Computed values

Task: estimate the r²SCAN result for NaYGe2O6 (C2/c, no. 15).
Answer: effective electron mass at 8° to the c direction 0.39 m_e, electron effective mass at 8° from the normal to the bc plane 0.47 m_e and me* along b 0.53 m_e